Simulation summary

Co$_2$Fe$_2$PtNi$_3$ (I4mm) / LDA / density of states within about 0.2 eV of the Fermi energy: 1.074 states/eV per atom / spin polarisation in the vicinity of the Fermi level: -57.53 % / largest atomic spin magnetic moment: 2.535 Bohr magnetons
PdAuF$_4$ (C2/c), (010) slab, terminated by half a layer of Au over 2 F / r2SCAN / surface energy σ: 0.35 J/m2
Pu$_2$Pt$_2$Sn (P4/mbm) / r2SCAN / crystal density: 14.6 g/cm^3
Na$_3$Ce$_2$PuTe$_6$ (C2/m) / r2SCAN+rVV10 / Te 5s PDOS per atom integrated over occupied states: 1.7 / centre of gravity of the occupied Te 5s states with respect to the top of the valence band: -10.61 eV / Te 5p PDOS per atom integrated over occupied states: 4.7 / centre of gravity of the occupied Te 5p states with respect to the top of the valence band: -2.20 eV